Computed values

Mg2SnGeAs4 (I-4) was studied in GGA-PBEsol, where its elastic Debye temperature equals 260.1 K.

Within r²SCAN, trigonal AlCo$_2$Si$_2$ (#164) is found to have a volume of 12.0 Å³/atom.

Within r2SCAN+rVV10, tetragonal BiCs$_2$Mg$_2$P (#99) is found to have an electron effective mass of 0.42 m_e.

Ni3Ir3Ga2 (Pmmm) was studied in r²SCAN, where its electrons per atom (filled shells, Ni 3d) equals 8.8, its band centre from the Fermi level (filled shells, Ni 3d) equals -1.95 eV, its electrons per atom (filled shells, Ir 5d) equals 8.1, its band centre from the Fermi level (filled shells, Ir 5d) equals -3.26 eV, its electrons per atom (filled shells, Ga 4s) equals 1.1 and its band centre from the Fermi level (filled shells, Ga 4s) equals -8.12 eV.

Within Boltzmann equation in r2SCAN, tetragonal AgCuSiTe$_4$Zn (#82) (temperature: 300) is found to have a mean lattice thermal conductivity at 300 K by the Boltzmann equation in r2SCAN of 3.18 W/(m K), a lattice thermal conductivity in its worst direction at 300 K by the Boltzmann equation in r2SCAN of 2.99 W/(m K), a ratio of the best direction's lattice thermal conductivity to the worst's at 300 K by the Boltzmann equation in r2SCAN of 1.10 and a mean width of the phonons, as a share of their frequency, in r2SCAN at 300 K of 2.0 %.

Within r²SCAN, monoclinic AlRh$_6$Ti$_3$ (#11) is found to have a nearest neighbours (Rh–Al) of 2.48 Å and a nearest neighbours (Ti–Rh) of 2.48 Å.

V$_\text{S}$ in orthorhombic GaS$_6$Y$_3$ (#36) (site 8b, x/a = 0.16, y/b = 0.03, z/c = 0.29) was studied in HSE (remark: further charges may be stable), where its transition level above valence band (+2/+1) equals 2.50 eV, its transition level below conduction band (+2/+1) equals 0.59 eV, its transition level above valence band (+1/0) equals 2.84 eV and its transition level below conduction band (+1/0) equals 0.25 eV.

Within r2SCAN+rVV10, Ag4AuTe5 (I4/m) is found to have an elastic constant (C16) of 16.9 GPa.

Ar (Fm-3m) (at 2 GPa) was studied in HSE06+D3, where its density equals 2.148 g/cm³, its mean distance to the nearest neighbour equals 3.522 Å and its shortest distance from Ar to another atom equals 3.522 Å. In the lab, Ar (solid, Fm-3m) at ambient pressure shows a density of 1.8 g/cm³ (solid argon).

rhombohedral HgMgS$_2$ (#166) was studied in HSE, where its volume equals 24.4 Å³/atom.

Within HISS, HfRhPdSn (F-43m) is found to have a lowest optical phonon at the zone centre (negative if imaginary) of 53.42 cm⁻¹.

Within r²SCAN, rhombohedral CrGa$_3$Rh$_4$ (#166) is found to have a shear modulus of 85.3 GPa, a Young's modulus of 225 GPa, a Poisson ratio of 0.32, a density of 10.3 g/cm³, a hydrostatic bulk modulus of 206 GPa and a universal anisotropy index of 0.35.

Within r²SCAN, monoclinic Ag$_6$AuBa$_2$Zn (#12) is found to have a width of hyperbolic range of 0.00 eV and a mean interband ε2 from 800 to 2500 nm of 36.

monoclinic La$_2$NP (#13) was studied in r²SCAN, where its bulk over shear modulus equals 1.53, its longitudinal sound speed equals 4.35 km/s, its transverse sound speed equals 2.57 km/s, its mean sound speed equals 2.85 km/s, its Debye temperature equals 292 K and its minimum lattice thermal conductivity equals 0.62 W/(m K).

Within HSE, Cl on Se's site in PtSnSe (Pca21) (remark: further charges may be stable) is found to have a transition level above valence band (+1/0) of 0.64 eV and a transition level below conduction band (+1/0) of 0.00 eV.

Within r²SCAN, Rh2MnAl (P4/mmm) is found to have a volume of 13.6 Å³/atom.